Calculated properties

1. Cu3AsS4 (Pmn21): r2SCAN cell volume (16 atoms) 289.4 Å³
2. HfHgBi (P4/nmm): r2SCAN unit cell volume 151.3 Å³, number of formula units Z 2
3. CuSiP₂ (I-42d): PET-OMAD-S (machine-learned potential) volume of the unit cell (Z = 4) 279.3 Å³
4. YMn₃Si₂ (C2/m): r2SCAN cell volume V 390.0 Å³, number of formula units Z 4, volume per atom 16.25 Å³